## NaMgF3 in Cmcm, electrons
r2SCAN + SOC results
Seebeck coefficient α for a doping density of 1e+18/cm³ at 300 K: -415 μV K⁻¹
Seebeck coefficient α for a doping density of 1e+19/cm³ at 300 K: -224 μV K⁻¹
Seebeck coefficient α for a doping density of 1e+20/cm³ at 300 K: -74 μV K⁻¹

## ScInAl in P-6m2
r²SCAN results
number of electrons in occupied 3d states per Sc atom: 2.0
occupied Sc 3d band centre relative to EF: -1.69 eV
number of electrons in occupied 5s states per In atom: 1.0
occupied In 5s band centre relative to EF: -6.79 eV
number of electrons in occupied 5p states per In atom: 2.4
occupied In 5p band centre relative to EF: -3.46 eV

## rhombohedral GeI2 in R-3m, #166
r2SCAN+rVV10 results
lowest zone-center optical phonon frequency (negative if imaginary): 58.68 cm-1

## Li7BiSe2 in Ibam, neutral Se vacancy, Se-rich
r²SCAN results
defect formation energy: 4.81 eV

## (110)-oriented tetragonal CdHg2 surface in I4/mmm, #139, CdHg2 termination above CdHg2
r²SCAN results
work function: 4.00 eV

## trigonal PdCo5 in P-3m1, #164, under 10 GPa pressure
WC results
calculated band gap: 0.00 eV

## tetragonal RuOF in P4_12_12, #92
r²SCAN results
solar-weighted absorptance of an optically thick sample: 60 %
visible light transmittance of a 10 nm film: 50 %
hyperbolic window width: 0.00 eV
⟨ε2^inter⟩ (800–2500 nm): 21

## Ba3Sc2(PO4)4 in P21/c
r²SCAN results
elastic stiffness C46: -0.1 GPa

## TeS in P212121
r2SCAN+rVV10 results
elastic stiffness C11: 25.8 GPa
elastic stiffness C12: 2.4 GPa
elastic stiffness C13: 7.7 GPa
elastic stiffness C22: 11.2 GPa
elastic stiffness C23: 10.9 GPa
elastic stiffness C33: 20.3 GPa

## tetragonal CdB2H8 in P4_2nm, #102
r²SCAN results
remark: signs depend on the cell's orientation
nonlinear optical coefficient d33: 2.33 pm/V
nonlinear optical coefficient d31: -0.28 pm/V

## rhombohedral Ga3Rh8Mn4Ge in R-3m, #166
r²SCAN results
3d-projected local density of states at the Fermi level per eV per manganese atom: 0.30
4d-projected local density of states at the Fermi level per eV per rhodium atom: 0.23
4s-projected local density of states at the Fermi level per eV per gallium atom: 0.017
4p-projected local density of states at the Fermi level per eV per gallium atom: 0.11
4s-projected local density of states at the Fermi level per eV per germanium atom: 0.016
4p-projected local density of states at the Fermi level per eV per germanium atom: 0.11

## monoclinic Mg2CdS2O in Cm, #8
HSE06 results
remark: doubtful: it includes the strain energy of another functional's geometry
heat of formation: -1.50 eV atom⁻¹